1. orthorhombic europium(II) iodide (Pbca), tellurium atom occupying an iodine lattice site (3-fold site), 1 in 16: PBEsol total spin moment m$_{s}$ of the cell 55 μ_B, largest local magnetic moment (spin contribution) 6.882 μ_B
2. AtHfN, oxygen atom occupying a nitrogen lattice site in a sheet, 1 in 8: r2SCAN (remark: doubtful) total spin moment m$_{s}$ of the cell 0.333 μ_B, largest local magnetic moment (spin contribution) 0.022 μ_B
3. Ba$_{3}$CoMn$_{2}$O$_{9}$ (R3m), neutral oxygen monovacancy (site 2 of 3), 30-atom cell: HSE06 total spin moment m$_{s}$ of the cell 2 μ_B, largest local magnetic moment (spin contribution) 2.737 μ_B
4. CsGaHg$_{2}$Te$_{4}$ (I222), phosphorus atom occupying a tellurium lattice site, 1 in 16: r²SCAN+rVV10 total spin moment m$_{s}$ of the cell 1 μ_B, largest local magnetic moment (spin contribution) 0.466 μ_B
5. AlGa$_{6}$N$_{7}$ (Cm), neutral gallium monovacancy (site 3 of 6), 28-atom cell: v2-sregTM total spin moment m$_{s}$ of the cell 2.976 μ_B, largest local magnetic moment (spin contribution) 0.471 μ_B
6. Bi$_{2}$MgO$_{4}$ (C2/m), arsenic atom occupying an oxygen lattice site (next to 1 Bi and 2 Mg), 1 in 16: r2SCAN total spin moment m$_{s}$ of the cell 1 μ_B, largest local magnetic moment (spin contribution) 0.503 μ_B
7. F$_{5}$MnSr (C2/c), cobalt atom occupying a manganese lattice site, 1 in 4: r2SCAN (remark: not the ground state; doubtful: the moment doesn't fit the electron count, so bands are partly filled on this k-mesh) total spin moment m$_{s}$ of the cell 15.82 μ_B, largest local magnetic moment (spin contribution) 3.393 μ_B
8. monoclinic arsenic telluride, iron atom occupying a tellurium lattice site (site 3 of 3), 1 in 18: rVV10 (remark: doubtful: the moment doesn't fit the electron count, so bands are partly filled on this k-mesh) total spin moment m$_{s}$ of the cell 1.25 μ_B, largest local magnetic moment (spin contribution) 1.522 μ_B